We ran r²SCAN with HSE06 band edges on Cl on S's site in marcasite FeS2 [Pnnm] and found that its no. of unpaired electrons for defect charge +1 is 0.00, its no. of unpaired electrons for defect charge 0 is 1 and its no. of unpaired electrons for defect charge -1 is 0.00.
When free carriers (electrons) in Y3NbO7 [#2] is calculated with HSE06+SOC, the (S²σ/τ)_max at T = 300 K is 9.9 ×10¹⁰ W/(m K² s), the (S²σ/τ)_max at T = 600 K is 21 ×10¹⁰ W/(m K² s) and the (S²σ/τ)_max at T = 900 K is 32 ×10¹⁰ W/(m K² s).
When MnPd2Ge [#63] is calculated with MACE-MPA-0 (machine-learned potential), the ΔE_f is -0.35 eV per atom.
When cubic magnesium dioxide (-1.5% [001] uniaxial strain) is calculated with AM05 (remark: without LO-TO splitting), the highest optical phonon frequency at Γ is 918 1/cm.